Calculated properties

DFT (r2SCAN) predicts that NbV₃Au₄ [No. 139] has an average DOS within approximately ±0.4 eV of the Fermi level of 0.666 states/eV per atom, a near-E_F spin polarization of -2.56 %, a Γ-point frequency of the computational cell's topmost phonon branch of 227.6 cm⁻¹ and a maximum atom-resolved spin moment of 2.042 Bohr magnetons.

DFT (r2SCAN) gives YScF₆ [No. 225] an energy above the convex hull of 53 meV/atom, a cohesive energy per atom of 6.00 eV/atom and a mass per unit volume of 2.79 g cm⁻³.